Computed values

yttrium platinum antimonide (YPt₆Sb) (P4/mmm); optPBE-vdW; computed energy band gap: 0.00 eV
ordered Si₀.₅Ge₀.₅ (P6₃mc); r2SCAN; computed smallest direct gap: 0.991 eV
Ru₅Rh₄ intermetallic (I4/mmm); r2SCAN; spectral width of the hyperbolic regime: 0.00 eV; mean interband ε″ (800–2500 nm): 104
Ag₄CdSi₂S₇ (Cc); r2SCAN; ratio of bulk modulus to shear modulus: 3.35; compressional wave velocity: 4.01 km s⁻¹; transverse sound velocity: 1.86 km s⁻¹; mean sound velocity v_m: 2.09 km s⁻¹; T_D: 223 K; glass limit of κ_lat: 0.55 W/(m K)
Ca₃AgMg₂ intermetallic (P4/mmm); MACE-MPA-0 (machine-learned potential) (remark: without LO-TO splitting); maximum zone-center phonon frequency (no LO-TO splitting): 189 1/cm
Mg₂Pd₃Zn₃ intermetallic (Pmmm); r2SCAN; Mg–Pd nearest-neighbor distance: 2.66 Å; Pd–Zn nearest-neighbor distance: 2.66 Å; shortest Zn–Zn distance: 2.71 Å
cesium potassium tin fluoride (CsKSnF₄) (I4mm); r²SCAN+rVV10; E_above_hull: 75 meV per atom; atomisation energy per atom: 3.99 eV atom⁻¹; ρ_calc: 3.97 g/cc; DFT+SOC formation energy: -2.743 eV atom⁻¹
CsBiMgI6 (P312); r²SCAN+rVV10; absolute value of eQV_zz/h at the bismuth nucleus: 14.7 MHz; highest ν_NQR(Bi): 2.45 MHz; V_zz(Mg): -0.09 ×10²¹ V/m²; asymmetry parameter of the electric field gradient at Mg: 0.00; absolute value of eQV_zz/h at the magnesium nucleus: 0.435 MHz; highest ν_NQR(Mg): 0.130 MHz
Mg₈Pt₂In intermetallic (C2/m); r2SCAN; computed fundamental gap including spin–orbit effects: 0.00 eV
thallium cerium plutonium sulfide (Tl₃Ce₂PuS₆) (C2/m); r²SCAN+rVV10; volume magnetization μ_0M: 0.25 T
ThBrF₃ (Pnma); r2SCAN; conduction-band density-of-states effective mass: 5.4 mₑ; effective density of states at the conduction band edge at 300 K: 3.2e+20 cm⁻³; energy separation to the next conduction band: 0.00 eV; hole effective mass m_h*: 2.3 mₑ; hole DOS effective mass: 4.8 mₑ; valence band effective density of states N_v at 300 K: 2.7e+20 cm⁻³
silver cadmium indium sulfide (AgCd₂InS₄) (I4̄2m), Li at the Cd position (LiCd); r²SCAN+rVV10 with HSE06 band edges; (0/−) charge transition level above the VBM: 0.10 eV; (0/−) charge transition level below the CBM: 1.66 eV